Calculated properties

Y4MgPt (F-43m) by r²SCAN → net spin moment μ_S from a spin-orbit calculation 0.60 μB per formula unit
Ba6Au2N (P2_1/c) by r²SCAN → net spin moment μ_S from a spin-orbit calculation 0.41 μB per formula unit
Ta2Ru3Rh3 (Pmmm) by r²SCAN → net spin moment μ_S from a spin-orbit calculation 0.22 μB per formula unit
V4SnSiC2 (P-6m2) by r²SCAN → net spin moment μ_S from a spin-orbit calculation 0.63 μB per formula unit